Calculated properties

Q: What does r2SCAN give for cubic La-Cd compound La<sub>3</sub>Cd [Pm-3m]?
A: The magnetic moment is 0.00 μB per formula unit.

Q: What does vdW-DF3-opt2 give for TlBiCl6 [R-3]?
A: The net magnetic moment per formula unit is 0.00 μB.

Task: estimate the r2SCAN result for trigonal Y<sub>6</sub>O<sub>6</sub>(CN<sub>2</sub>)<sub>2</sub>Te [P-3m1].
Answer: total spin moment per formula unit 0.00 μB

Q: What does r2SCAN give for rhombohedral Ag<sub>24</sub>OS<sub>7</sub>F<sub>8</sub> [R3]?
A: The net moment is 0.00 μB per formula unit.

Q: What does r2SCAN give for orthorhombic Sc-V-Co compound ScVCo [Imma]?
A: The net moment is 0.53 μB/formula unit.

Task: estimate the HSE06 result for orthorhombic ZnInON [Pca2<sub>1</sub>].
Answer: total magnetic moment 0.00 μB per formula unit

Task: estimate the r2SCAN+rVV10 result for orthorhombic barium titanium sulfide (BaTiS<sub>3</sub>) [C222<sub>1</sub>].
Answer: magnetic moment 0.00 μB/formula unit

Q: What does r2SCAN give for Am2MoN4 [Fddd]?
A: The net magnetic moment is 12.00 μB per formula unit.